CoMgY in C2/m, No. 12; DFT-r2SCAN; Neel temperature 403 K; mean field temperature 1100 K; Curie Weiss temperature 1010 K; magnon bandwidth 1280 meV
ReTiCa2O6 in P2_1/m, No. 11; DFT-r2SCAN; Neel temperature 400 K; mean field temperature 809 K; Curie Weiss temperature -749 K; magnon bandwidth 183 meV; fastest magnon speed 100 km/s; slowest magnon speed 33 km/s
Tl-1212 Cu2YSr2TlO7; DFT-r2SCAN; Neel temperature 236 K; mean field temperature 387 K; Curie Weiss temperature -328 K; magnon bandwidth 476 meV; fastest magnon speed 150 km/s; slowest magnon speed 18 km/s
CoVP in Pnma, No. 62; DFT-r2SCAN (remark: The state that began with all its spins parallel has moments of quite other sizes, and lies 33 meV per spin above this order in r2SCAN, which is far less than in the model. So its spins don't follow the model, and none of these values can be relied on); Neel temperature 374 K; mean field temperature 509 K